DFT results

With r2SCAN+rVV10 with HSE06 band edges, we obtain for tellurium on the gallium site (Te(Ga)) in AgGaTe₂ (#122) (under the most favorable growth conditions for the defect) a charge-state +2 formation energy (E_F at the VB maximum) of 1.72 eV, a charge-state +1 formation energy (E_F at the VB maximum) of 1.14 eV, a charge-state 0 formation energy (E_F at the VB maximum) of 1.57 eV, a charge-state -1 formation energy (E_F at the VB maximum) of 2.23 eV, a charge-state -2 formation energy (E_F at the VB maximum) of 3.59 eV and a charge-state -3 formation energy (E_F at the VB maximum) of 5.09 eV. With r2SCAN+U+rVV10, we obtain for C₆H₁₂CuN₆O₁₀ (#2) an occupation n_3d per Cu atom of 9.2, a mean energy of the filled copper 3d states measured from the valence band edge of -3.50 eV, an occupation n_2p per C atom of 2.2, a mean energy of the filled carbon 2p states measured from the valence band edge of -6.03 eV, an occupation n_2p per O atom of 4.6 and a mean energy of the filled oxygen 2p states measured from the valence band edge of -3.50 eV. With Eliashberg theory (on r2SCAN's linear response, with PBEsol's spin-orbit correction), we obtain for Pt₆ZnIn (#123) a Sommerfeld coefficient γ (r2SCAN, SOC-corrected where applicable) of 26.00 mJ/(mol K²), a r2SCAN superconducting critical temperature from the anisotropic Eliashberg equations with any spin–orbit coupling (SOC) correction applied of 1.4 K, a dimensionless e-ph coupling constant of 0.55, an isotropic Migdal–Eliashberg critical temperature of 1.2 K, a clean-limit London penetration depth of 57 nm and a r2SCAN superconducting coherence length in the clean limit, including any spin-orbit correction of 248 nm. Calculations on MnP-type WP (#62) with DFT (r2SCAN) yield a nearest-neighbour bond length d(W–P) of 2.46 Å. Calculations on LaMnAgGe₂ (#119) with r2SCAN with spin–orbit coupling yield an orbital moment per Ag atom (M ∥ a) of 0.003 Bohr magnetons. Calculations on monolayer MoSe2 on Ta(110) with r2SCAN+rVV10 yield a work of separation without relaxation of 1.812 J m⁻², a monolayer–substrate separation of 2.362 Å, a WF of the contact of 4.887 eV and a vacuum level shift on adding the 2D layer of -0.329 eV. With DFT (r2SCAN), we obtain for Cd₄OS₃ (#31) a Pugh's ratio B/G of 4.16, a longitudinal sound velocity of 4.23 km/s, a shear sound velocity of 1.80 km/s, a Debye sound velocity v_D of 2.04 km/s, a T_D of 214 K and a minimum lattice contribution to the thermal conductivity of 0.54 W/mK. Calculations on a nitrogen-for-sulfur substitution (N(S)) in SbPS₄ (#2) (2i site at (0.45, 0.08, 0.7), under the growth conditions most favorable for the defect) with r2SCAN+rVV10 with HSE06 band edges (remark: further charges may be stable) yield a formation energy with the Fermi level at midgap of 1.62 eV. With DFT (r2SCAN), we obtain for AgNi (Pm-3m) a near-Fermi-level density of states (DOS, window half-width ≈ 0.2 eV) of 1.332 states/eV per atom, an average electron speed at the Fermi level of 2.288 10⁵ m/s, a spin polarization ratio near the Fermi energy of -79.39 % and a maximum local spin moment of 0.319 Bohr magnetons. With hybrid DFT (HSE06), we obtain for Dy₂(SeO₄)₃ (#60) (remark: 4f moments left out) a magnetization M of 0.00 μB/atom. With PET-OMAD-S+D3(BJ) (machine-learned potential), we obtain for ZrPtS₃Se (#8) an average volume per atom of 19.0 Å3/atom. With r2SCAN+rVV10, we obtain for the (111) surface of Au3TaTe4 (P-43m) a surface energy σ of 0.52 J m⁻². Calculations on an interstitial hydrogen atom (Hᵢ) in ZnRhF₅ (#15) with hybrid DFT (HSE06) yield a (+1/0) CTL above the VBM of 2.38 eV, a (+1/0) CTL below the CBM of 0.85 eV, a (0/-1) CTL above the VBM of 3.00 eV and a (0/-1) CTL below the CBM of 0.23 eV. Calculations on BiCu₂SbS₄ (#31) (scheme: MBD-FI, parts: layers) with HSE06+MBD-FI (on r2SCAN+D4's structures) yield an E_exf (HSE06+MBD-FI) of 54.7 meV/Å². With r2SCAN with spin–orbit coupling, we obtain for CB electrons in skutterudite RhAs₃ (remark: The undoped crystal's own electrons and holes change the coefficient by 10 μV/K or more up to 10²⁰ per cm³ at 300 K, up to 10²⁰ at 600 K and up to 10²⁰ at 900 K, and the second set's often at heavier doping and lower temperature too. Those values, of which some even have their sign reversed, hang on the gap, and on giving electrons and holes the same relaxation time. r2SCAN can close a real gap. HSE06 gives these bands a gap of 0.04 eV) a largest ratio of power factor to scattering time at 300 K of 25 ×10¹⁰ W/(m K² s), a largest ratio of power factor to scattering time at 600 K of 41 ×10¹⁰ W/(m K² s) and a largest ratio of power factor to scattering time at 900 K of 60 ×10¹⁰ W/(m K² s). Calculations on KNa₂IrCl₆ (#146) with r2SCAN+rVV10 yield a distance to the convex hull of 58 meV atom⁻¹, an E_coh per atom of 3.44 eV atom⁻¹, a ρ of 3.27 g/cm3 and a formation enthalpy with spin-orbit coupling of -1.584 eV atom⁻¹. Calculations on SrAgO2 (P4/mmm) with hybrid DFT (HSE06) (remark: without LO-TO splitting) yield a maximum zone-center phonon frequency (no LO-TO splitting) of 558 cm^-1. With r2SCAN+rVV10, we obtain for Ba₂ScAlTe₅ (#36) an Al rms displacement from equilibrium along a, ⟨u_a²⟩^(1/2), at 298 K of 0.110 Å, an rms displacement u_rms of Al along [010] at T = 298 K of 0.120 Å, a u_rms of Al along c at 298 K of 0.127 Å, a Te rms displacement from equilibrium along a, ⟨u_a²⟩^(1/2), at 298 K of 0.107 Å, an rms displacement u_rms of Te along [010] at T = 298 K of 0.118 Å and a u_rms of Te along c at 298 K of 0.120 Å. Calculations on BaMg₃GeN₄ (#87) with r2SCAN+U ΔSCF, scaled to measurement yield an estimated lowest 4f→5d absorption energy of Ce³⁺ of 2.20 eV. With r2SCAN+U+rVV10, we obtain for KScCrBr₆ (#15) an electron effective mass along [010] of 12 m0 and an electron effective mass at 18° from the normal to the bc plane of 24 m0. With r2SCAN+rVV10, we obtain for CuSbF₅ (#15) a calculated band gap of 1.76 eV. With DFT (r2SCAN), we obtain for LuMgAu₂ (#225) an average net Bader charge per Lu atom of 1.74 e, an average net Bader charge per Mg atom of 1.58 e and an average net Bader charge per Au atom of -1.66 e. With DFT (r2SCAN), we obtain for ScTiRh₂ (#123) a ħω_p (intraband, unscreened) of 4.71 eV, a minimum unscreened ħω_p over polarizations of 3.95 eV, a lowest plasmon energy of 11.41 eV, a plasmonic quality factor −ε_1/ε_2 at 633 nm of 0.00, an α_s (opaque sample) of 44 % and a visible light transmittance of a 10 nm film of 33 %. With DFT (r2SCAN), we obtain for Fe₂VSe₄ (#12) a logarithmic volume derivative of the magnetic moment of 0.10. With DFT (r2SCAN), we obtain for Li₂ThSnS₄ (#10) a formation energy from the elements of -1.47 eV atom⁻¹. With DFT (r2SCAN), we obtain for Pd₉Al₂Sn (#123) a real permittivity ε′ at 633 nm of -4.0 and an ε_2 at 633 nm of 32. With DFT (LDA), we obtain for PtIn₂ (#225) (remark: doubtful) a near-Fermi-level density of states (DOS, window half-width ≈ 0.4 eV) of 0.328 states/eV per atom. Calculations on Ag₆SnTe₄ (#42) with r2SCAN+rVV10 yield a Bader volume averaged over Ag sites of 20.0 Å³, a Bader volume averaged over Sn sites of 25.9 Å³ and a Bader volume averaged over Te sites of 32.4 Å³. Calculations on V₃PdPt₁₂ (#123) with DFT (r2SCAN) yield an elastic stiffness C11 of 354 GPa, an elastic stiffness C12 of 203 GPa, an elastic stiffness C13 of 197 GPa, an elastic stiffness C33 of 352 GPa, an elastic stiffness C44 of 112 GPa and an elastic stiffness C66 of 136 GPa. Calculations on EuOI (P4/nmm) with r2SCAN+rVV10 yield a Drude plasma energy ħΩ_p of 1.08 eV, an rms Fermi velocity ⟨v_F²⟩^(1/2) of 1.28 ×10⁵ m/s, a ρ_0λ product of 65.2 ×10⁻¹⁶ Ω m², a ħω_p,min of 0.60 eV, a plasma frequency along the direction where it is highest of 1.26 eV and a ρ × λ (best axis) of 50.6 ×10⁻¹⁶ Ω m². Calculations on Cs3LiCr2Br9 (P-3m1) with r2SCAN+U+rVV10 yield a distance to the convex hull of 42 meV atom⁻¹ and a ρ of 4.59 g/cm3. With SevenNet-l3i5 (machine-learned potential), we obtain for In₂SnBr₂I₂ (#12) a minimum optical phonon frequency ω_min at the Γ point (imaginary modes negative) of -39.20 cm^-1.